First-principles data

DFT-r2SCAN run on CaMgPO4F (space group C2/c) finished: total spin moment per formula unit = 0.00 μB
DFT-HSE06 run on CaIrO4 (space group P2/c) finished: total spin moment = 0.00 μB/formula unit
PBE0 run on ScLaBiFeO6 (space group R3) (remark: not the ground state) finished: magnetic moment = 5.0 μB/formula unit
DFT (LDA) run on Re2SeTe3 (space group P3m1) finished: magnetic moment = 0.00 μB per formula unit
r2SCAN+U run on Mn4Sr7O13 (space group P2_1/c) finished: net moment = 0.00 μB/formula unit
DFT-r2SCAN run on Co3Pd (space group Imm2) (remark: another spin order may be lower) finished: net magnetic moment = 5.89 μB/formula unit
DFT-r2SCAN run on Bi2LiRbO6 (space group R3) finished: net magnetic moment = 0.00 μB/formula unit
r2SCAN+U run on Ba2CrSbO6 (space group Fm-3m) finished: net moment per formula unit = 0.00 μB
DFT-r2SCAN run on BeLi6O4 (space group P-4m2) finished: magnetic moment per formula unit = 0.00 μB
DFT-r2SCAN run on Rh2ReHf3 (space group P4/mmm) finished: total magnetic moment = 0.00 μB per formula unit
v2-sregTM run on CrV2CN2 (space group I4/mmm) (remark: not the ground state) finished: total spin moment = 1.12 μB per formula unit
DFT-r2SCAN run on ZrU3C4 (space group P2/c) finished: total magnetic moment = 0.00 μB per formula unit